DFT results

1. TlCoMnSe3 (space group P21/m): DFT (r2SCAN) electric field gradient Vzz at Tl -4.90 ×10²¹ V/m², EFG asymmetry parameter η at the Tl site 0.48, electric field gradient Vzz at Co 3.62 ×10²¹ V/m², EFG asymmetry parameter η at the Co site 0.69, magnitude of e²qQ/h at the Co site 36.7 MHz, highest nuclear quadrupole resonance frequency of cobalt 7.47 MHz
2. Zr2Fe2Zn (space group Immm): DFT (r2SCAN) average QTAIM atomic volume of Zr 15.6 Å³, average QTAIM atomic volume of Fe 17.5 Å³, average QTAIM atomic volume of Zn 16.4 Å³
3. Na2NbO2(AsO4) (space group C2/c), (110) slab, outermost layer 2 O, subsurface Na: DFT (r2SCAN) perpendicular relaxation of the outermost oxygen atoms away from the slab's central plane -0.07 Å
4. Ba4Mn3O7(BO3) (space group Amm2): r2SCAN+U first-neighbor distance r(B–O) 1.37 Å, first-neighbor distance r(Mn–O) 1.94 Å, first-neighbor distance r(Ba–O) 2.73 Å
5. BiInSe3 (space group R3m), hole transport: HSE06+SOC S (900 K, doping 1e+18 cm⁻³) 256 μV K⁻¹, S (900 K, doping 1e+19 cm⁻³) 378 μV K⁻¹, S (900 K, doping 1e+20 cm⁻³) 216 μV K⁻¹, S (900 K, doping 1e+21 cm⁻³) 115 μV K⁻¹
6. Mg3Ga4Al4 (space group Immm): DFT (r2SCAN) bare conduction-electron plasma energy Ep 5.74 eV, smallest eigenvalue of the unscreened plasma frequency tensor 5.05 eV, energy of the lowest plasmon mode 14.05 eV, plasmonic quality factor −ε1/ε2 at 633 nm 0.41, total solar absorptance of an opaque surface 26 %, visible light transmittance of a 10 nm film 10 %
7. Hf2BiN (space group P6_3/mmc): DFT (r2SCAN) wavenumber of the lowest-lying optical phonon at the Brillouin zone centre (negative if imaginary) 57.56 1/cm
8. ordered Ga2.5Al0.5NAs2 (space group Cm), -1.5% uniaxial strain along [001]: DFT (r2SCAN) elastic strain energy 2.019 meV/atom, axial stress under uniaxial loading (tensile positive) -2.366 GPa